Simulation summary

Cu/Cd2SeTe(110) interface by r²SCAN → γ_int 1.01 J m-2
LiTi2O4 [Imma, No. 74] by r2SCAN+U → magnetic moment 0.0 Bohr magnetons per atom
PtB [P-1] by r²SCAN → DOS at EF with SOC 0.20 per eV per atom, atomisation energy per atom including spin-orbit effects 5.80 eV atom⁻¹
CuCr2O7·2H2O [P21/c, No. 14] by r2SCAN+rVV10 shifted to the HSE06 gap → zero-frequency electronic refractive index 2.02, optical dielectric constant 4.08, n at 589 nm 2.09, Δn (long-wavelength limit) 0.121, double refraction for 589 nm light 0.148, Abbe number Vd 18
BaMg6Ga4 [P-6m2, No. 187] by r²SCAN → reflectivity for light of wavelength 450 nm 69 %, reflectivity for light of wavelength 550 nm 68 %, reflectivity for light of wavelength 633 nm 66 %, reflectivity for light of wavelength 650 nm 65 %
Na4PbF6 [Cmcm, No. 63] by r2SCAN+SOC → SOC-corrected r2SCAN band gap 4.75 eV
C4H6AgN3 [I-42d, No. 122], silicon incorporated on the nitrogen sublattice, site 16e at 0.12 0.72 0.23 by r2SCAN+rVV10 with HSE06 band edges → E_ZPL (electron capture, initial charge 0) 2.28 eV, Franck–Condon shift for electron capture at charge 0 0.43 eV, avg. phonon energy (e⁻ capture at q = 0) 89 meV, emission maximum assuming radiative electron capture by a center of charge 0 1.85 eV, 300 K emission peak width (FWHM) for capture of a CBM electron by the 0 charge state 0.48 eV
Cs2NaCoF6 [C2/m], (100) surface, ending in Cs over F by r2SCAN+U → theoretical band gap energy at the crystal face 2.42 eV
Ti2PdIn [P21/m, No. 11] by r²SCAN → number of 5p electrons per indium atom in filled states 2.6, centre of gravity of the occupied In 5p states with respect to the Fermi energy -2.67 eV
amorphous La2Si2O7, Si vacancy by HSE (remark: this method failed its lab check; a learned potential made the glass) → site-to-site standard deviation of the ε(-2/-3) transition level relative to the valence band maximum 0.21 eV, site-to-site standard deviation of the ε(-3/-4) transition level relative to the valence band maximum 0.33 eV, site-to-site standard deviation of the ε(-2/-4) transition level relative to the valence band maximum 0.24 eV
Mn2Pd3Cu2 [C2/m] by r²SCAN → elastic constant C11 236 GPa, elastic constant C12 124 GPa, elastic constant C13 97.5 GPa, elastic constant C22 194 GPa, elastic constant C23 121 GPa, elastic constant C33 225 GPa
Ag2Al2GeO6 [C2/m, No. 12] by r²SCAN → theoretical E_gap 2.0 eV
MnZnGe [Amm2] by r²SCAN → V/N 16 A^3/atom
RbLiCl2 [Cmcm, No. 63] by r2SCAN+rVV10 → E_hull 0.0 meV per atom, cohesive energy Ec 3.48 eV atom⁻¹, crystal density 2.60 g/cm^3
HfPtAu [P4/nmm, No. 129] by r²SCAN → interband contribution to ε2 at 0.5 eV 18, interband contribution to ε2 at 0.75 eV 6.0, interband contribution to ε2 at 1 eV 4.7, interband contribution to ε2 at 1.25 eV 5.9, interband contribution to ε2 at 1.5 eV 9.8, interband contribution to ε2 at 2 eV 9.6
DyIrIn [P-62m, No. 189] by r²SCAN → average atomic basin volume of dysprosium from Bader analysis 16.4 Å^3, average atomic basin volume of iridium from Bader analysis 27.0 Å^3, average atomic basin volume of indium from Bader analysis 19.9 Å^3